{"compound": "ordered W0.75Mo0.25Te0.5Se0.5S", "space_group": "P3m1", "method": "r2SCAN+rVV10", "intensity reflection coefficient at 450 nm [%]": 43, "intensity reflection coefficient at 550 nm [%]": 40, "intensity reflection coefficient at 633 nm [%]": 40, "intensity reflection coefficient at 650 nm [%]": 40}
{"compound": "CuGaSe2 (110) (I-42d)/AlP (110) (F-43m) heterointerface", "method": "HSE06", "ΔEv (CuGaSe2 relative to AlP) [eV]": 0.62}